First-principles data

At the r2SCAN level, BaSrSn2N4 (I-4) (+1% uniaxial strain along [110], other dimensions held) shows a ΔE vs. the undeformed cell of 0.820 meV atom⁻¹ and a σ_uniaxial (tensile > 0) of 1.472 GPa.
According to r2SCAN, BaSr3Mg2As4 (Cm) has an average distance between As and its 2 nearest neighbours of 2.751 Å.
At the HSE06 level, ZrTi2Pd3Si3 (P3m1) shows a mass per unit volume of 6.351 g/cm³, a mean NN distance of 2.519 Å, a unit cell dimension a of 4.173 Å, a c-axis length of 10.24 Å and a mean distance between the palladium site and the 8 closest atoms of 2.557 Å.
At the r2SCAN+rVV10 level, HoH2Br (R-3m) shows a valence-band separation Ev1 − Ev2 of 1.69 eV.
At the r2SCAN level, Ba3Mg4Si4 (Immm) shows an elastic constant C44 of 34.7 GPa, an elastic constant C55 of 36.9 GPa and an elastic constant C66 of 31.6 GPa.
At the r2SCAN level, NbNi3Zn2 (P4/mmm) shows a magnitude of e²qQ/h at the Zn site of 0.674 MHz and a highest-frequency Zn NQR line of 0.202 MHz.
At the N12 level, CaZnSi (C2/m) shows a ΔEf of -0.39 eV per atom.
At the r2SCAN level, Mn4Co11Ga5 (R-3m) shows a minimum Co–Co interatomic distance of 2.41 Å, a shortest Co–Ga distance of 2.42 Å and a shortest Mn–Co distance of 2.42 Å.